Simulation summary

wurtzite manganous oxide was studied in r2SCAN+U, where its electron effective mass in the lightest direction equals 0.36 mₑ, its heaviest principal electron mass equals 0.36 mₑ, its DOS effective mass of electrons m_de equals 0.35 mₑ, its energy separation to the next conduction band at the CBM equals 3.07 eV, its smallest vertical gap to the next band up among states near the conduction band edge equals 2.97 eV and its smallest principal effective mass of holes equals 1.76 mₑ.

ordered Ba0.5Sr0.5O in Pmmn was studied in r2SCAN meta-GGA, where its electron effective mass in the lightest direction equals 0.40 mₑ, its heaviest principal electron mass equals 0.90 mₑ, its DOS effective mass of electrons m_de equals 0.68 mₑ, its energy separation to the next conduction band at the CBM equals 1.43 eV, its smallest vertical gap to the next band up among states near the conduction band edge equals 0.00 eV and its energy of the lowest opposite-spin conduction state above the conduction band minimum equals 0.00 eV.

VFeP in F-43m was studied in DFT (PBE), where its electron effective mass in the lightest direction equals 0.48 mₑ, its heaviest principal electron mass equals 0.48 mₑ, its DOS effective mass of electrons m_de equals 0.96 mₑ, its energy separation to the next conduction band at the CBM equals 1.25 eV, its smallest vertical gap to the next band up among states near the conduction band edge equals 1.14 eV and its smallest principal effective mass of holes equals 1.09 mₑ.

Within r2SCAN meta-GGA, InGeTe3 in R-3 is found to have an electron effective mass in the lightest direction of 0.10 mₑ, a heaviest principal electron mass of 0.26 mₑ, a DOS effective mass of electrons m_de of 0.13 mₑ, an energy separation to the next conduction band at the CBM of 0.55 eV, a smallest vertical gap to the next band up among states near the conduction band edge of 0.46 eV and a smallest principal effective mass of holes of 0.48 mₑ.

SrMg4Sb2Te2 in R-3m was studied in r2SCAN+rVV10, where its electron effective mass in the lightest direction equals 0.29 mₑ, its heaviest principal electron mass equals 1.18 mₑ, its DOS effective mass of electrons m_de equals 1.86 mₑ, its energy separation to the next conduction band at the CBM equals 0.30 eV, its smallest vertical gap to the next band up among states near the conduction band edge equals 0.09 eV and its smallest principal effective mass of holes equals 0.76 mₑ.

germanous chloride in P41212 was studied in r2SCAN meta-GGA, where its electron effective mass in the lightest direction equals 0.51 mₑ, its heaviest principal electron mass equals 2.02 mₑ, its DOS effective mass of electrons m_de equals 1.43 mₑ, its energy separation to the next conduction band at the CBM equals 0.00 eV, its smallest vertical gap to the next band up among states near the conduction band edge equals 0.00 eV and its smallest principal effective mass of holes equals 0.39 mₑ.

Within a calculation of effective masses (r2SCAN on PBE0's structure, without spin-orbit coupling), scheelite-type lutetium orthoarsenate is found to have an electron effective mass in the lightest direction of 0.42 mₑ, a heaviest principal electron mass of 0.47 mₑ, a DOS effective mass of electrons m_de of 0.43 mₑ, an energy separation to the next conduction band at the CBM of 2.05 eV, a smallest vertical gap to the next band up among states near the conduction band edge of 1.90 eV and an energy of the lowest opposite-spin conduction state above the conduction band minimum of 0.00 eV.

Ca3GeTe4 in R3m was studied in r2SCAN meta-GGA, where its electron effective mass in the lightest direction equals 0.22 mₑ, its heaviest principal electron mass equals 0.45 mₑ, its DOS effective mass of electrons m_de equals 0.37 mₑ, its energy separation to the next conduction band at the CBM equals 0.50 eV, its smallest vertical gap to the next band up among states near the conduction band edge equals 0.46 eV and its smallest principal effective mass of holes equals 0.26 mₑ.